Q: What does r²SCAN give for SrMg2Cd4 [I4/mmm]?
A: The interband ε2 (3 eV) is 8.2 and the interband ε2 (5 eV) is 1.6.